DFT results

SrPdF4 (I4/mcm), neutral F vacancy, F-rich; r²SCAN; formation energy of the unrelaxed defect 4.73 eV; change in total magnetic moment 1 Bohr magnetons
GaMgLa (P-62m, no. 189), neutral La vacancy (VLa), La-rich; r²SCAN; formation energy of the unrelaxed defect 3.33 eV
Sc2Ba3O6 (I4/mmm, no. 139), neutral O vacancy (VO), 8g site at (0, 0.5, 0.09), under O-rich conditions; r²SCAN; formation energy of the unrelaxed defect 6.84 eV
Cu2ZnIn2S5 (Cm), neutral Cu vacancy, site 2a at 0.2 0 0.2, Cu-rich; r²SCAN; formation energy of the unrelaxed defect 0.47 eV
AlInN2 (Pmc21, no. 26), neutral In vacancy (VIn), In-rich; r²SCAN; formation energy of the unrelaxed defect 6.60 eV; change in total magnetic moment 3 Bohr magnetons
aluminate sodalite Al6Ca4O12Te, neutral Te vacancy (VTe), Te-rich; r²SCAN; formation energy of the unrelaxed defect 4.51 eV; change in total magnetic moment 0.0 Bohr magnetons
Zn7MgO8 (P3m1, no. 156), neutral Zn vacancy (VZn), Wyckoff 1b, x = 1/3, y = 2/3, z = 0.5, under zinc-rich conditions; r²SCAN; formation energy of the unrelaxed defect 6.71 eV; change in total magnetic moment 2 Bohr magnetons
TaTi3N4 (Pm-3m, no. 221), neutral N vacancy (VN), nitrogen-rich environment, lattice site 3d at (x, y, z) = (0.5, 0, 0); r²SCAN; formation energy of the unrelaxed defect 2.71 eV; change in total magnetic moment 0.0 Bohr magnetons
filled skutterudite Ru4CeAs12, neutral Ce vacancy (VCe), Ce-rich; r²SCAN; formation energy of the unrelaxed defect 5.76 eV; change in total magnetic moment 0.7 Bohr magnetons
Ru3CoCa2B4 (P-4m2, no. 115), neutral B vacancy (VB), 2g site at (0, 0.5, 0.94), under B-rich conditions; r²SCAN; formation energy of the unrelaxed defect 2.44 eV
In3BiS6 (P21/m, no. 11), neutral S vacancy (VS), 2e site (0.15, 0.25, 0.11), under S-rich conditions; r2SCAN+rVV10; formation energy of the unrelaxed defect 3.17 eV; change in total magnetic moment 0.0 Bohr magnetons
BiSb3Te6 (R3m, no. 160), neutral Bi vacancy (VBi), Bi-rich; r2SCAN+rVV10; formation energy of the unrelaxed defect 2.05 eV
Nb3B4 (Immm, no. 71), neutral B vacancy (VB), 4i site at (0, 0, 0.44), B-rich conditions; r²SCAN; formation energy of the unrelaxed defect 1.54 eV; change in total magnetic moment 0.0 Bohr magnetons
In2CuPSe2 (I-4m2, no. 119), neutral Se vacancy (VSe), Se-rich; r2SCAN+rVV10; formation energy of the unrelaxed defect 3.59 eV; change in total magnetic moment 0.0 Bohr magnetons
Zr5Sn3 (P63/mcm), neutral Zr vacancy, site 4d at 1/3 2/3 0, Zr-rich; r²SCAN; formation energy of the unrelaxed defect 2.45 eV
Ti4Ge3Si (P21/m, no. 11), neutral Si vacancy (VSi), Si-rich; r²SCAN; formation energy of the unrelaxed defect 2.68 eV; change in total magnetic moment 0.0 Bohr magnetons
calcite-type scandium borate (R-3c, no. 167), neutral B vacancy (VB), B-rich; r²SCAN; formation energy of the unrelaxed defect 11.37 eV; change in total magnetic moment 1 Bohr magnetons
V2Ru3Zn (P4/mmm), neutral Ru vacancy, site 1c at 0.5 0.5 0, Ru-rich; r²SCAN; formation energy of the unrelaxed defect 2.20 eV
ScSb3Te6 (R-3m, no. 166), neutral Sc vacancy (VSc), Sc-rich; r2SCAN+rVV10; formation energy of the unrelaxed defect 5.08 eV
AlGa3N4 (P-43m, no. 215), neutral Al vacancy (VAl), Al-rich; r²SCAN; formation energy of the unrelaxed defect 10.13 eV; change in total magnetic moment 3 Bohr magnetons
Ni3Ge2 (Pmma), neutral Ge vacancy, site 2e at 0.25 0 0.68, Ge-rich; r²SCAN (remark: ends as Ni on Ge's site beside a vacancy of Ni); formation energy of the unrelaxed defect 2.25 eV
Zr2ON2 (P1, no. 1), neutral O vacancy (VO), 1a site (0.99, 0.55, 0.75), O-rich conditions; r²SCAN; formation energy of the unrelaxed defect 6.41 eV; change in total magnetic moment 0.0 Bohr magnetons
columbite-type magnesium metavanadate (Pbcn, no. 60), neutral O vacancy (Vac_O), 8d site (0.25, 0.36, 0.4), O-rich conditions; r²SCAN; formation energy of the unrelaxed defect 4.72 eV; change in total magnetic moment 2 Bohr magnetons
Nb3TaLi4O12 (R3, no. 146), neutral O vacancy (VO), 9b lattice site, (x, y, z) = (0.01, 0.63, 0.22), O-rich chemical potential limit; r²SCAN; formation energy of the unrelaxed defect 6.65 eV; change in total magnetic moment 0.0 Bohr magnetons